First-principles data

DFT (r2SCAN) predicts that the copper mercury aluminum sulfide CuHg2AlS4 (I-42m, No. 121) has a volume of 22 Å³/atom.
DFT (r2SCAN) gives Ca2PdZn7 (P-4m2) an interband ε2 (3 eV) of 4.5 and an interband ε2 (5 eV) of 4.8.
DFT (r2SCAN) predicts that C2 Ge3 Mo4 Si1 Sr2 (I4mm, No. 107) has a volume of 17 Å³/atom.
r²SCAN+rVV10 with HSE06 band edges gives a bilayer with PtSe2 on top of MoS2 an electron barrier from the lower sheet into the upper of 0.0257 eV.
DFT (r2SCAN) gives Gd2 O6 Se1 (I-42m, No. 121) a computed least direct gap of 4.55 eV.
r²SCAN+rVV10 gives Ag2 Ba1 Ge1 S2 Se2 (C2, No. 5) an electrons per atom (filled shells, Ge 4p) of 2.2, an electrons per atom (filled shells, Se 4p) of 4.8, a band centre from the valence band top (filled shells, Se 4p) of -3.45 eV, an electrons per atom (filled shells, S 3p) of 4.9 and a band centre from the valence band top (filled shells, S 3p) of -3.70 eV.
hybrid DFT (HSE06) predicts that substitutional As on the Ge site at the NiGe(101)/Ge(111) interface (2D concentration of 1.79×10¹⁴ atoms per cm²) (remark: a coarse k-mesh; a lone dopant may differ; an idealized interface; the same calculation in r2SCAN failed its lab check) has a shift of the electron barrier (doped less clean) of 0.04 eV.
BEEF-vdW predicts that Zr2Al3Ni intermetallic (R-3m, No. 166) has an energy of formation of -0.6 eV/atom.
r²SCAN+rVV10 predicts that the Mössbauer signal from 119Sn nuclei in cesium thallium tin selenide CsTlSnSe3 (C2/m, No. 12) has an isomer shift against CaSnO3 or SnO2 (Sn) of 1.55 mm/s, a quadrupole splitting (Sn) of -0.96 mm/s, a field gradient Vzz (Sn) of 10.5 ×10²¹ V/m² and a field gradient's asymmetry (Sn) of 0.82.
optPBE-vdW predicts that the indium gallium aluminum antimonide InGa2AlSb4 (C2, No. 5) has a computed band gap of 0.0 eV.
hybrid DFT (HSE06) gives C7H5ClN4O (P2_1/c, No. 14) a computed least direct gap of 4.68 eV and a computed band gap with spin-orbit coupling of 4.63 eV.
r²SCAN+rVV10 gives Sb3 Se3 Te1 (I-43m, No. 217) a nearest neighbours (Sb–Se) of 2.77 Å and a nearest neighbours (Sb–Te) of 2.94 Å.